Simulation summary

Pb$_{3}$Sn$_{2}$Se$_{2}$Te$_{3}$ in C2/m
functional: GGA-PBEsol
unit cell volume: 607.9 Å³
number of formula units Z: 2

Th$_{2}$Mn$_{3}$Si in R$\bar{3}$m
functional: r2SCAN meta-GGA
unit cell volume (hexagonal axes, Z = 3): 354.2 Å³
volume per atom: 19.68 Å³

Ba2AgIn4Al3 in P-4m2
functional: HSEsol
unit cell volume: 257.3 Å³
number of formula units Z: 1

HfZr$_{2}$Ru$_{3}$ in P4/mmm
functional: AM05
unit cell volume (Z = 1): 100.5 Å³

EuRuIn$_{5}$ in P4/mmm
functional: r2SCAN meta-GGA
unit cell volume (7 atoms): 165.1 Å³
volume per atom: 23.59 Å³

ScAlB$_{2}$N$_{4}$ in Pm
functional: GGA-PBEsol
unit cell volume: 70.04 Å³
number of atoms in the cell: 8

lithium chromate in I$\bar{4}$2d
functional: r2SCAN+U
unit cell volume (28 atoms): 322.6 Å³

LaRh$_{2}$Zn$_{2}$B in P4/mmm
functional: LAK
unit cell volume: 102.9 Å³
number of formula units Z: 1
volume per atom: 17.15 Å³

Co3NiPt5 in C2
functional: r2SCAN meta-GGA
unit cell volume: 244.4 Å³
number of atoms in the cell: 18

PbCd$_{3}$S$_{3}$Se in R3m
functional: r2SCAN meta-GGA
unit cell volume (hexagonal axes, 24 atoms): 685.3 Å³

Al$_{2}$TeSe in Cm
functional: optB88-vdW
unit cell volume: 697.1 Å³
number of formula units Z: 6

La$_{2}$GaTe in R$\bar{3}$m
functional: PET-MAD-S 1.6 (machine-learned potential)
unit cell volume (hexagonal axes): 395.9 Å³
number of formula units Z: 3

Ta5Pd in Cmmm
functional: r2SCAN meta-GGA
unit cell volume: 208.7 Å³
number of formula units Z: 2
volume per atom: 17.39 Å³

Ca$_{2}$Sn$_{3}$Al in P1
functional: optB88-vdW
unit cell volume (Z = 1): 165.4 Å³

GeAlSbSe in P3m1
functional: r2SCAN+D3(BJ)
unit cell volume (Z = 1): 110.0 Å³

Y$_{3}$AlO in Pm$\bar{3}$m
functional: HSE06 hybrid DFT
unit cell volume (5 atoms): 104.6 Å³

La$_{3}$O$_{4}$Cl in P4/mmm
functional: PET-MAD-S 1.6 (machine-learned potential)
unit cell volume: 154.2 Å³
number of atoms in the cell: 8

Al3N2As in I-4m2
functional: PET-OMAD-S (machine-learned potential)
unit cell volume: 164.7 Å³
number of formula units Z: 2

bismuth tungstate in Aea2
functional: PET-OMat-S (machine-learned potential)
unit cell volume (36 atoms): 518.8 Å³

Cu$_{15}$B$_{16}$HSe$_{31}$S in P1
functional: r2SCANh
unit cell volume (Z = 1): 1071 Å³

CaFe$_{3}$O$_{6}$ in R3
functional: r2SCAN+U
unit cell volume (hexagonal axes): 636.6 Å³
number of atoms in the cell: 60
volume per atom: 10.61 Å³

Na$_{6}$CTe in P$\bar{6}$m2
functional: PET-OMat-S (machine-learned potential)
unit cell volume: 208.0 Å³
number of formula units Z: 1

calcium borohydride in I$\bar{4}$2d
functional: HSE06 hybrid DFT
unit cell volume: 704.4 Å³
number of formula units Z: 4
volume per atom: 16.01 Å³

Sn$_{2}$HfSiO$_{6}$ in R3
functional: sX-LDA
unit cell volume (hexagonal axes): 438.2 Å³
number of formula units Z: 3

Nb4AlC3 in P63/mmc
functional: revTPSS
unit cell volume: 205.8 Å³
number of formula units Z: 2
volume per atom: 12.86 Å³

MgScGa in P6$_{3}$/mmc
functional: GGA-PBEsol
unit cell volume (6 atoms): 112.7 Å³
volume per atom: 18.78 Å³

Au$_{4}$NiIn$_{2}$Sn in Pmm2
functional: PET-OMat-S (machine-learned potential)
unit cell volume: 162.1 Å³
number of formula units Z: 1

GaVGe$_{2}$ in R3m
functional: PBE+D3(BJ)
unit cell volume (hexagonal axes): 195.5 Å³
number of formula units Z: 3

AgHg$_{2}$AlSe$_{4}$ in I$\bar{4}$2m
functional: r2SCAN+rVV10
unit cell volume (Z = 2): 424.8 Å³
volume per atom: 26.55 Å³

K$_{2}$Na$_{2}$OBr$_{2}$ in I4/mmm
functional: WC
unit cell volume: 388.8 Å³
number of formula units Z: 2

HfSiC$_{2}$ in P6$_{3}$mc
functional: GGA-PBEsol
unit cell volume (Z = 2): 103.8 Å³

RbSnGeSiP$_{3}$ in I4/m
functional: r2SCAN+rVV10
unit cell volume: 1593 Å³
number of formula units Z: 8
volume per atom: 28.45 Å³